Computed values

DFT-r2SCAN predicts that Cu2GeO3 (Cc) has a largest shear thickness coupling k2 of 5.4 %, a largest clamped film e31f of 0.59 C/m² and a largest harvesting figure of 3.5 GPa. r2SCAN+rVV10 gives RbLuZnTe2S (Cmcm, no. 63) a band centre from the valence band top (filled shells, Zn 3d) of -7.12 eV, an electrons per atom (filled shells, Te 5s) of 1.8, a band centre from the valence band top (filled shells, Te 5s) of -10.60 eV, an electrons per atom (filled shells, Te 5p) of 4.8, a band centre from the valence band top (filled shells, Te 5p) of -1.93 eV and an electrons per atom (filled shells, S 3p) of 5.0. DFT-r2SCAN gives Ba2Pt4AgSb3 (P-4m2, no. 115) a reflectance (450 nm) of 42 %, a reflectance (550 nm) of 51 %, a reflectance (633 nm) of 50 % and a reflectance (650 nm) of 49 %. DFT-r2SCAN gives CaRuSi2 (P2_1/m, no. 11) an elastic constant (C46) of -5.9 GPa. DFT-r2SCAN gives Hf2Co3Ni (R-3m, no. 166) a volume of 14 Å³ per atom. r2SCAN+rVV10 predicts that TlHgAsS3 (001) (Cmce, no. 64) (terminated by Tl over AsS2, from the bulk band edges) has a surface ionization energy of 4.8 eV. DFT-r2SCAN predicts that the (01-12) surface of Ca2YSbO6 (R-3) (ending in CaO over CaO and, on the other side, ending in O over O and YSb) has a mean surface energy of 1.23 J/m², a filled surface states above valence top of 0.41 eV, an empty surface states below conduction bottom of 1.34 eV and a mean tensile surface stress averaged over directions of 1.2 N/m. DFT-r2SCAN gives Ta5NbW4 (P4/mmm, no. 123) a calculated band gap with spin-orbit coupling of 0.00 eV. DFT-r2SCAN predicts that In5Sn (R32, no. 155) has an interband ε2 (3 eV) of 4.0 and an interband ε2 (5 eV) of 1.0. DFT-r2SCAN gives Rh4AgZn5 (P4/mmm, no. 123) a volume of 14 Å³ per atom. DFT-r2SCAN gives amorphous Ga66Zn18In8Sn8 oxide (remark: a learned potential made the glass) a static dielectric constant of 12.883. DFT-r2SCAN gives Ti3Ni4Bi2Sb2 (I-42m) (at 300 K) a lattice thermal conductivity of 8.1 W/(m K), an isotopically pure lattice thermal conductivity of 8.2 W/(m K), a lattice thermal conductivity in 100 nm grains of 3.9 W/(m K), a lattice thermal diffusivity of 4.0 mm²/s, an isochoric heat capacity of 2.04 MJ/(m³ K) and a heat capacity weighted anharmonic linewidth percent of frequency of 0.55. DFT-r2SCAN predicts that Pd5InSe (100) (P4/mmm, no. 123) (terminated by Pd3Se over Pd2In and, on the other side, terminated by Pd2In over Pd3Se) has a mean surface energy of 1.15 J/m² and a mean tensile surface stress averaged over directions of 1.0 N/m. DFT-r2SCAN predicts that a-Ta78Ni22 (remark: a learned potential made the glass; some cells are partly ordered) has a harmonic heat capacity (500 K) of 0.160 J/(g K) and a harmonic heat capacity (600 K) of 0.160 J/(g K). DFT-HSE06 gives Li2BaCdSb2 (C2/m, no. 12) a lowest optical phonon at the zone centre (negative if imaginary) of 50.58 cm⁻¹. MACE-MPA-0 (machine-learned potential) gives In2Al2PSb3 (R3m, no. 160) (using the In2Ga2PSb3 cell parameters) (remark: without LO-TO splitting) a top optical phonon of 384 cm⁻¹. r2SCAN+rVV10 predicts that Tl2PbIn2I6 (C2/m) has a field gradient Vzz (Tl) of 2.45 ×10²¹ V/m², a field gradient's asymmetry (Tl) of 0.82, a field gradient Vzz (Pb) of 1.81 ×10²¹ V/m², a field gradient's asymmetry (Pb) of 0.82, a field gradient Vzz (In) of 0.82 ×10²¹ V/m² and a field gradient's asymmetry (In) of 0.23. WC predicts that SrYAuS3 (C2/m, no. 12) (remark: doubtful: it includes the strain energy of another functional's geometry) has an energy relative to the P21/m structure of 25.75 meV/atom. r2SCAN+rVV10 gives Na(H3PO4)(HSO4) (P2_1, no. 4) a shear modulus of 14.7 GPa, a Young's modulus of 38.0 GPa, a Poisson ratio of 0.29, a density of 2.36 g/cm³, a hydrostatic bulk modulus of 29.1 GPa and a universal anisotropy index of 1.7. r2SCAN with HSE06 band edges gives a missing zinc atom in ZnSiAsP (I2_12_12_1, no. 24) (remark: further charges may be stable) an emission width at 300 K (electron capture at charge +2) of 0.25 eV. DFT (LDA) predicts that copper incorporated on the nickel sublattice in InNiSn (F-43m, no. 216) (site fraction 1/8) (remark: doubtful: it includes the strain energy of another functional's geometry) has a substitution energy of 0.6 eV. DFT-r2SCAN predicts that brookite (TiO2) has an electron mass (along c) of 0.70 m_e, an electron mass (along b) of 3.2 m_e and an electron mass (along a) of 4.5 m_e. As measured, TiO2 (anatase, I41/amd) has an electron mass of 1 m_e (single crystal) and an electron mass of 1 m_e (smallest effective mass, slightly oxygen-deficient). r2SCAN shifted to the HSE06 gap predicts that SrBiVO5 (P-1, no. 2) has a refractive index at long wavelengths of 2.04, an electronic permittivity of 4.18, a refractive index at 589 nm of 2.11, a birefringence at long wavelengths of 0.067, a birefringence at 589 nm of 0.081 and a Abbe number of 23. DFT-r2SCAN predicts that Ru2GaB2 (I4/mmm, no. 139) has a shear modulus of 136 GPa, a Young's modulus of 346 GPa, a Poisson ratio of 0.27, a density of 9.04 g/cm³, a hydrostatic bulk modulus of 255 GPa and a universal anisotropy index of 0.13. DFT-r2SCAN gives CrMnZn2 (Pm, no. 6) a quadrupole coupling size (Mn) of 13.8 MHz and a highest NQR line (Mn) of 4.07 MHz. DFT-r2SCAN gives Sr2La6Cu3IrO16 (C2/m, no. 12) a mean electron mass of 3.90 electron masses. DFT-r2SCAN gives KBiO2 (C2/c, no. 15) a nearest neighbours (Bi–O) of 2.09 Å and a nearest neighbours (K–O) of 2.70 Å. r2SCAN+rVV10 predicts that C17H12BrN3O6 (P-1) has a field gradient Vzz (Br) of 73.9 ×10²¹ V/m², a field gradient's asymmetry (Br) of 0.14, a quadrupole coupling size (Br) of 552 MHz and a highest NQR line (Br) of 277 MHz. DFT-r2SCAN gives Li5Pd6Ge (Cmmm, no. 65) a nearest neighbours (Li–Pd) of 2.54 Å and a nearest neighbours (Pd–Ge) of 2.55 Å. HSE12s gives Sr2MnO3F (100) (P4/nmm, no. 129) (9.5 Å thick layer) (remark: not the ground state) a largest spin moment on one atom of 3.534 μB. r2SCAN+rVV10 predicts that orthorhombic Ca2SiO4(100) grown on cubic AlAs(110) has a work of separation of 0.64 J/m², a shortest distance across of 1.82 Å and an interface dipole of -1.70 eV. DFT-r2SCAN predicts that lead incorporated on the molybdenum sublattice in D019 MoIr3 (site fraction 1/6) has a substitution energy of 3.0 eV.